DFT results

| formula | symmetry | case | functional | remark | result |
|---|---|---|---|---|---|
| tetragonal LaOF | P4/nmm | interstitial F | r2SCAN with HSE06 band edges | further charges may be stable | number of unpaired spins in charge state 0 1; number of unpaired spins in charge state -1 0.00 |
| barium metaantimonate | P-31m | Si-on-Sb substitution (SiSb) | r2SCAN with HSE06 band edges | further charges may be stable | number of unpaired spins in charge state +1 2; number of unpaired spins in charge state 0 1; number of unpaired spins in charge state -1 0.00 |
| barium tungsten oxide-II | - | K-on-Ba substitution (KBa), site multiplicity 4, Wyckoff letter e, coordinates 0.5 0.56 0.85 | r2SCAN with HSE06 band edges | - | number of unpaired spins in charge state +1 0.00; number of unpaired spins in charge state 0 1; number of unpaired spins in charge state -1 0.00 |
| M-yttrium orthoniobate | - | W-on-Nb substitution (WNb) | r2SCAN with HSE06 band edges | - | number of unpaired spins in charge state +1 0.00; number of unpaired spins in charge state 0 1; number of unpaired spins in charge state -1 2 |
| dizinc stannate | P4122 | Sn vacancy (VSn) | r2SCAN with HSE06 band edges | further charges may be stable | number of unpaired spins in charge state +3 1; number of unpaired spins in charge state +1 1; number of unpaired spins in charge state 0 2; number of unpaired spins in charge state -1 1; number of unpaired spins in charge state -2 2 |
| MgGaF5 | C2221 | S-on-F substitution (SF), crystallographic site 4a located at 0.66, 0, 0 | r2SCAN with HSE06 band edges | further charges may be stable | number of unpaired spins in charge state +3 0.00; number of unpaired spins in charge state +2 1; number of unpaired spins in charge state +1 0.00; number of unpaired spins in charge state 0 1; number of unpaired spins in charge state -1 0.00 |
| yttrium aluminum garnet (Y3Al5O12) | - | interstitial O (O_i) | r2SCAN with HSE06 band edges | - | number of unpaired spins in charge state +1 1; number of unpaired spins in charge state 0 0.00; number of unpaired spins in charge state -2 0.00 |
| Hf3SiO8 | I-42m | Cl-on-O substitution (ClO), 8i site at (0.2, 0.2, 0.42) | r2SCAN with HSE06 band edges | further charges may be stable | number of unpaired spins in charge state +1 0.00; number of unpaired spins in charge state 0 1 |
| lead zirconate titanate 50/50 | P4mm | Ti vacancy (VTi) | r2SCAN with HSE06 band edges | further charges may be stable | number of unpaired spins in charge state +4 0.00; number of unpaired spins in charge state +1 1; number of unpaired spins in charge state 0 0.00; number of unpaired spins in charge state -4 0.00 |
| Ba3InSe4Br | I4/mcm | Se-on-Br antisite (SeBr) | r2SCAN+rVV10 with HSE06 band edges | - | number of unpaired spins in charge state +3 0.00; number of unpaired spins in charge state +1 0.00; number of unpaired spins in charge state 0 1; number of unpaired spins in charge state -1 0.00 |
| Mg2HgSe3 | Cc | Mg vacancy (VMg), crystallographic site 4a located at 0.0, 0.25, 0.5 | r2SCAN+rVV10 with HSE06 band edges | - | number of unpaired spins in charge state +2 0.00; number of unpaired spins in charge state -1 1; number of unpaired spins in charge state -2 0.00 |
| zinc blende gallium mononitride | - | Si-on-N substitution (SiN) | r2SCAN with HSE06 band edges | - | number of unpaired spins in charge state +3 0.00; number of unpaired spins in charge state +1 2 |
| MgHfMoO6 | P42nm | Hf vacancy (VHf) | r2SCAN with HSE06 band edges | further charges may be stable | number of unpaired spins in charge state +1 1; number of unpaired spins in charge state -4 0.00 |
| α-neodymium metaborate | - | interstitial B (B_i) | r2SCAN with HSE06 band edges | further charges may be stable | number of unpaired spins in charge state +3 0.00; number of unpaired spins in charge state +1 0.00; number of unpaired spins in charge state -1 0.00; number of unpaired spins in charge state -2 1; number of unpaired spins in charge state -3 0.00 |
| Lu5GaS9 | P-1 | interstitial Lu (Lu_i) | r2SCAN with HSE06 band edges | further charges may be stable | number of unpaired spins in charge state +3 0.00; number of unpaired spins in charge state +2 1; number of unpaired spins in charge state +1 0.00 |
| Zn4BeS5 | I-4m2 | Li-on-Be substitution (LiBe) | r2SCAN with HSE06 band edges | further charges may be stable | number of unpaired spins in charge state 0 1; number of unpaired spins in charge state -1 0.00 |
| C3A | I4/mmm | interstitial Al (Al_i) | r2SCAN with HSE06 band edges | further charges may be stable | number of unpaired spins in charge state +3 0.00; number of unpaired spins in charge state +2 1; number of unpaired spins in charge state +1 0.00 |
| KBi4F13 | I-4 | Mg-on-Bi substitution (MgBi) | r2SCAN with HSE06 band edges | further charges may be stable | number of unpaired spins in charge state 0 1; number of unpaired spins in charge state -1 0.00 |
| Ag2GeO3 | P212121 | Ge vacancy | r2SCAN with HSE06 band edges | - | number of unpaired spins in charge state +1 1; number of unpaired spins in charge state 0 0.00; number of unpaired spins in charge state -1 1 |
| Li3BN2 | P21/c | Si on B's site | r2SCAN with HSE06 band edges | - | number of unpaired spins in charge state +1 0.00; number of unpaired spins in charge state -1 0.00; number of unpaired spins in charge state -2 1 |
| Ba2B4Se13 | P21/c | Br on Se's site, site 4e at 0.46 0.23 0.94 | r2SCAN with HSE06 band edges | - | number of unpaired spins in charge state +1 0.00; number of unpaired spins in charge state 0 1; number of unpaired spins in charge state -1 0.00 |
| cubic scandium sesquioxide | - | Ta at an interstitial site (Ta_i) | r2SCAN with HSE06 band edges | - | number of unpaired spins in charge state -1 0.00 |
| wurtzstannite copper cadmium germanium sulfide | - | In-on-Cd substitution (InCd) | r2SCAN with HSE06 band edges | - | number of unpaired spins in charge state +1 0.00; number of unpaired spins in charge state 0 1 |
| baghdadite (Ca3ZrSi2O9) | - | La-on-Ca substitution (LaCa), site multiplicity 4, Wyckoff letter e, coordinates 0.12 0.17 0.09 | r2SCAN with HSE06 band edges | - | number of unpaired spins in charge state +1 0.00; number of unpaired spins in charge state 0 1; number of unpaired spins in charge state -1 0.00; number of unpaired spins in charge state -2 1 |